Calculated properties

crystal & space group & theory & result \\
\hline
NdTcAsO & P4/nmm & r²SCAN & cell volume 142.7 Å³; number of atoms in the cell 8 \\
HfZr5N6 & C2/m & r²SCAN & cell volume 287.5 Å³; number of atoms in the cell 24 \\
ZrScRu7 & Cm & SevenNet-l3i5 (machine-learned potential) & cell volume (18 atoms) 287.9 Å³ \\
As$_4$Ca$_2$Ir$_3$ & P4mm & r²SCAN & cell volume 171.8 Å³; number of formula units Z 1 \\
Cd4STe2Se & Pmm2 & PET-OMat-S+D3(BJ) (machine-learned potential) & cell volume 245.1 Å³; number of formula units Z 1 \\
GeSe$_3$Sr$_2$Th$_2$ & I4/mmm & r²SCAN & cell volume (Z = 2) 454.4 Å³ \\
Ba$_8$In$_3$Pd$_2$ & C2/m & r²SCAN & cell volume 1074 Å³; number of atoms in the cell 26 \\
Al$_2$Yb & Fd-3m & optB88-vdW & cell volume (24 atoms) 484.3 Å³ \\